InGaSe₃ in R32, rhombohedral; r2SCAN+SOC; unit cell volume (hexagonal axes, 30 atoms) 711.6 Å³
Zr₂Ir₃Si₄ in Cmce, orthorhombic; r²SCAN; unit cell volume (36 atoms) 546.1 Å³
Ba₄Ge₃S₉Cl₂ in P6₃, hexagonal; optB88-vdW; unit cell volume (Z = 2) 1012 Å³; volume per atom 28.11 Å³
AgInS2 in Pmn21; GGA-PBEsol; unit cell volume 192.9 Å³; number of atoms in the cell 8